Task: estimate the r2SCAN with HSE06 band edges result for interstitial H in Ba4Zr3O10 (I4/mmm).
Answer: (1-/1+) transition level above the valence band 3.27 eV and (1-/1+) transition level below the conduction band 1.42 eV

Q: What does HSE give for interstitial H in SrP3 (C2/m) (remark: further charges may be stable)?
A: The (1-/1+) transition level above the valence band is 0.91 eV and the (1-/1+) transition level below the conduction band is 0.05 eV.

Q: What does HSE give for a pair made of La replacing Zr and Y replacing Hf in ordered Hf0.5Zr0.5O2 (Pc) (alloy with ordered site occupancy)?
A: The (2-/0) transition level above the valence band is 1.08 eV and the (2-/0) transition level below the conduction band is 4.51 eV.

Task: estimate the r2SCAN+rVV10 with HSE06 band edges result for Fe replacing Cu in BaYCuTe2Se (Cmcm).
Answer: (0/1+) donor level above the valence band 0.73 eV and (0/1+) donor level below the conduction band 0.54 eV

Q: What does r²SCAN give for a pair made of substitutional Pt and substitutional Te in diamond cubic Si (Fd-3m) (remark: at or just beyond a band edge in HSE06)?
A: The (1-/0) acceptor level above the valence band is 0.90 eV.

Task: estimate the PBE0 result for a pair made of C replacing O and Ti replacing Zr in monoclinic ZrO2 (P21/c) (remark: some electrons of C_O–Ti_Zr(-3) may be the host's own).
Answer: (3-/2-) triple acceptor level above the valence band 5.14 eV

Task: estimate the HSE result for N replacing O in double perovskite Sr2SmSbO6 (site multiplicity 4, Wyckoff letter e, coordinates 0.27 0.69 0.04) (remark: further charges may be stable; 4f levels left out).
Answer: (2+/3+) triple donor level above the valence band 0.40 eV, (2+/3+) triple donor level below the conduction band 5.23 eV, (0/2+) transition level above the valence band 1.55 eV, (0/2+) transition level below the conduction band 4.08 eV, (1-/0) acceptor level above the valence band 2.40 eV and (1-/0) acceptor level below the conduction band 3.22 eV

Task: estimate the r2SCAN with HSE06 band edges result for a Li-on-Rb antisite defect in RbLiHfS3 (Cmcm).
Answer: (0/1+) donor level above the valence band 0.20 eV and (0/1+) donor level below the conduction band 2.31 eV

Task: estimate the r2SCAN+rVV10 with HSE06 band edges result for Cd vacancy in CdZnSe2 (P3m1) (remark: further charges may be stable).
Answer: (2-/1-) double acceptor level above the valence band 0.94 eV and (2-/1-) double acceptor level below the conduction band 0.82 eV

Task: estimate the r2SCAN+rVV10 with HSE06 band edges result for an As vacancy defect in monoclinic SiAs (4i site at (0.35, 0, 0.95)) (remark: further charges may be stable).
Answer: (0/1+) donor level above the valence band 0.12 eV, (0/1+) donor level below the conduction band 1.41 eV, (1-/0) acceptor level above the valence band 0.52 eV, (1-/0) acceptor level below the conduction band 1.00 eV, (2-/1-) double acceptor level above the valence band 1.50 eV and (2-/1-) double acceptor level below the conduction band 0.03 eV

Task: estimate the HSE result for a pair made of Mg replacing Hf and Sc replacing Hf in ferroelectric orthorhombic HfO2 (remark: the host may rearrange around Mg_Hf–Sc_Hf(+1)).
Answer: (0/1+) donor level above the valence band 0.49 eV and (0/1+) donor level below the conduction band 5.59 eV

Task: estimate the HSE result for an O vacancy defect in Sr2CoTaO6 (Fm-3m) (remark: further charges may be stable).
Answer: (1+/2+) double donor level above the valence band 1.60 eV, (1+/2+) double donor level below the conduction band 2.38 eV, (0/1+) donor level above the valence band 3.50 eV and (0/1+) donor level below the conduction band 0.48 eV

Q: What does HSE give for P replacing S in GeS (P21/m) (remark: The perfect crystal gains by a distortion that a defect or a carrier set off in another calculation, so it is probably unstable at 0 K, and these numbers are for the undistorted form)?
A: The (1-/0) acceptor level above the valence band is 0.00 eV and the (1-/0) acceptor level below the conduction band is 0.47 eV.

Task: estimate the r2SCAN with HSE06 band edges result for interstitial H in AgPO3 (P21/c).
Answer: (1-/1+) transition level above the valence band 2.69 eV and (1-/1+) transition level below the conduction band 1.14 eV

Task: estimate the r2SCAN+rVV10 with HSE06 band edges result for a Cd vacancy defect in CaCdSn2Se4 (P2/m).
Answer: (1-/0) acceptor level above the valence band 0.00 eV, (1-/0) acceptor level below the conduction band 0.27 eV, (2-/1-) double acceptor level above the valence band 0.00 eV and (2-/1-) double acceptor level below the conduction band 0.27 eV

Task: estimate the r2SCAN with HSE06 band edges result for a Nb vacancy defect in NbFeSb (F-43m).
Answer: (2-/1-) double acceptor level above the valence band 0.68 eV, (2-/1-) double acceptor level below the conduction band 0.58 eV, (3-/2-) triple acceptor level above the valence band 1.20 eV and (3-/2-) triple acceptor level below the conduction band 0.07 eV